Task: estimate the DFT-r2SCAN result for tetragonal ScGe2NbO8 (I-4m2).
Answer: unit cell volume 268.8 Å³, number of atoms in the cell 24 and volume per atom 11.20 Å³

Q: What does N12 give for tetragonal Ca-Ga-Al compound CaGa3Al4 (P4/mmm)?
A: The unit cell volume (8 atoms) is 150.8 Å³ and the volume per atom is 18.84 Å³.